Within r²SCAN+rVV10 with HSE06 band edges, a Mn atom occupying a Zn lattice site (Mn_Zn) in ZnHoCsTe3 (No. 63) (remark: 4f levels left out) is found to have an acceptor ionization energy (0/-) of 1.98 eV and a trap depth Ec − Et (0/-) of 0.09 eV. An Al atom occupying a Zn lattice site (Al_Zn) in stannite-type InZn2CuSe4 was studied in HSE06, where its trap level Et − Ev (+/0) equals 1.42 eV and its donor ionization energy (+/0) equals 0.01 eV. Within r²SCAN+rVV10, TaK2CsTe4 (No. 62) is found to have a net spin moment of 0.00 μB per atom. Conduction-band electrons in RuTiGe (No. 46) was studied in HSE06+SOC, where its Seebeck coefficient α for a doping density of 1e+18/cm³ at 600 K equals 4 μV K⁻¹, its Seebeck coefficient α for a doping density of 1e+19/cm³ at 600 K equals 4 μV K⁻¹, its Seebeck coefficient α for a doping density of 1e+20/cm³ at 600 K equals 4 μV K⁻¹ and its Seebeck coefficient α for a doping density of 1e+21/cm³ at 600 K equals -5 μV K⁻¹.